| crystal | symmetry | functional | remark | result |
|---|---|---|---|---|
| La3BiO7 | Cmcm | r2SCAN meta-GGA | - | unit cell volume 691.2 Å³; number of atoms in the cell 44 |
| tetragonal PZT 50/50 | I4/m, no. 87 | MACE-MPA-0 (machine-learned potential) | - | unit cell volume 271.0 Å³; number of atoms in the cell 20; volume per atom 13.55 Å³ |
| rhombohedral Ba$_2$BiSbO$_6$ | - | MACE-MPA-0 (machine-learned potential) | - | unit cell volume (hexagonal axes, 30 atoms) 489.5 Å³ |
| Li6MnCl8 | Fm-3m | PET-OMat-S (machine-learned potential) | - | unit cell volume 1110 Å³; number of formula units Z 4 |
| hexagonal Zr$_2$InN | P6$_3$/mmc, no. 194 | r2SCAN meta-GGA | - | unit cell volume 139.8 Å³; number of formula units Z 2 |
| orthorhombic copper cobalt tin selenide | Fmm2, no. 42 | DFT-LDA | - | unit cell volume (32 atoms) 672.5 Å³ |
| rock-salt YN | Fm-3m | DFT (PBEsol) | - | unit cell volume 114.5 Å³; number of formula units Z 4 |
| AuIn3 | C2/m | PET-OMat-S (machine-learned potential) | doubtful | unit cell volume (Z = 2) 205.7 Å³ |
| SrGa2P2 | R-3m | PET-OMat-S (machine-learned potential) | - | unit cell volume (hexagonal axes, Z = 3) 343.4 Å³ |
| tetragonal ZnMg$_4$S$_2$Se$_3$ | I$\bar{4}$m2, no. 119 | SevenNet-l3i5 (machine-learned potential) | - | unit cell volume 494.2 Å³; number of formula units Z 2; volume per atom 24.71 Å³ |
| rhombohedral Ga$_3$BP$_4$ | R3m, no. 160 | SevenNet-l3i5 (machine-learned potential) | - | unit cell volume (hexagonal axes) 437.6 Å³; number of formula units Z 3 |
| tetragonal lithium lanthanum orthosilicate | I$\bar{4}$, no. 82 | HSE06 hybrid DFT | - | unit cell volume 172.5 Å³; number of atoms in the cell 14; volume per atom 12.32 Å³ |